First-principles data

Calculations on Au3ZnGa2 [No. 59] with DFT-r2SCAN yield a real relative permittivity (n² − k²) at 633 nm of -12 and an imaginary part of the dielectric function at 633 nm of 31.
With DFT-PBEsol, we obtain for Rb3BaNb4(PO4)8 [No. 12] a modulus of rigidity of 24 GPa and an E of 58 GPa.
With DFT-r2SCAN, we obtain for La6Rh3Zn [No. 11] a nearest-neighbour bond length d(La–Rh) of 2.80 angstrom and a nearest-neighbour bond length d(La–Zn) of 3.20 angstrom.
Calculations on Y3GaO6 [No. 36] with DFT-r2SCAN yield a phonon thermal conductivity κ_ph in the direction where it is highest, from the Boltzmann equation with r2SCAN at 300 K of 7.27 W/(m K).